First-principles data

Calculations on Y4GeBiTe2 (space group P2/m) with DFT-PBEsol yield an enthalpy of formation of -1.24 eV atom⁻¹. With DFT-r2SCAN, we obtain for HfRbTe2 (space group R-3m) (spin polarization neglected) an enthalpy of formation of -1.03 eV atom⁻¹. Calculations on PdV3N (space group Pm-3m) with DFT (LDA) yield an enthalpy of formation of -0.81 eV atom⁻¹. With HSEsol, we obtain for Cd3ZnSe4 (space group P-43m) an enthalpy of formation of -0.75 eV atom⁻¹. Calculations on DySe2 (space group P4/nmm) with DFT-r2SCAN yield an enthalpy of formation of -1.80 eV atom⁻¹. Calculations on BaAuIn2Ga (space group I4mm) with DFT-r2SCAN yield an enthalpy of formation of -0.62 eV atom⁻¹. Calculations on Cu2YbNaF8 (space group I422) with DFT-r2SCAN yield an enthalpy of formation of -2.82 eV atom⁻¹. Calculations on Ca4PtAu (space group P4/mmm) with DFT-r2SCAN yield an enthalpy of formation of -0.70 eV atom⁻¹. With DFT-r2SCAN, we obtain for Zn3GaN3 (space group P21/c) an enthalpy of formation of -0.17 eV atom⁻¹. Calculations on CoSr2H5 (space group I4mm) with DFT-PBEsol yield an enthalpy of formation of -0.52 eV atom⁻¹. With DFT-r2SCAN, we obtain for Cr2ScMnSe6 (space group R3) an enthalpy of formation of -1.02 eV atom⁻¹. Calculations on Zr4MnIr3 (space group I4/mmm) with DFT-r2SCAN yield an enthalpy of formation of -0.68 eV atom⁻¹. With r2SCAN+rVV10, we obtain for KRb2Cs3H6 (space group C2/m) an enthalpy of formation of -0.28 eV atom⁻¹. Calculations on SmRb5O4 (space group Pmmn) with r2SCAN+rVV10 yield an enthalpy of formation of -1.82 eV atom⁻¹. With DFT-r2SCAN, we obtain for Ti4O5 (space group I4/m) an enthalpy of formation of -2.96 eV atom⁻¹. With r2SCAN+rVV10, we obtain for Fr3H2F (space group Immm) an enthalpy of formation of -1.09 eV atom⁻¹. Calculations on Sr2CdNBi (space group P4/mmm) with DFT-r2SCAN yield an enthalpy of formation of -0.72 eV atom⁻¹. With DFT-PBEsol, we obtain for Sn5Ge10Si (space group P3m1) an enthalpy of formation of 0.08 eV atom⁻¹. With r2SCAN+U, we obtain for V2ScO6 (space group P-1) an enthalpy of formation of -2.81 eV atom⁻¹. Calculations on Mg4Sb2O9 (space group P-1) with DFT-r2SCAN yield an enthalpy of formation of -2.36 eV atom⁻¹. With DFT-r2SCAN, we obtain for Hf7As4 (space group C2/m) an enthalpy of formation of -0.95 eV atom⁻¹. Calculations on Ti3TaC4 (space group Pm-3m) with DFT-PBEsol yield an enthalpy of formation of -0.92 eV atom⁻¹. Calculations on Hf2CdZnMg2O8 (space group Imm2) with DFT-HSE06 yield an enthalpy of formation of -2.69 eV atom⁻¹. With DFT-HSE06, we obtain for Sn4AgAu2 (space group R-3m) an enthalpy of formation of -0.05 eV atom⁻¹. Calculations on Ni9Hf2As (space group P4/mmm) with DFT-r2SCAN yield an enthalpy of formation of -0.35 eV atom⁻¹. Calculations on Y2PdAg (space group Fm-3m) with DFT-r2SCAN yield an enthalpy of formation of -0.62 eV atom⁻¹. With AM05, we obtain for SnGeSi (space group P-3m1) an enthalpy of formation of 0.10 eV atom⁻¹. With DFT-r2SCAN, we obtain for Au3Ag2Pd4 (space group C2/m) an enthalpy of formation of -0.11 eV atom⁻¹. With WC, we obtain for CaHfGa (space group P4/nmm) an enthalpy of formation of -0.25 eV atom⁻¹. Calculations on RaPoO3 (space group P21/m) with r2SCAN+rVV10 yield an enthalpy of formation of -1.92 eV atom⁻¹. With PET-OMAD-S (machine-learned potential), we obtain for Ga5As2Sb3 (space group R3m) an enthalpy of formation of -0.17 eV atom⁻¹. With DFT-HSE06, we obtain for K2TeO2F4 (space group I4/m) an enthalpy of formation of -2.13 eV atom⁻¹.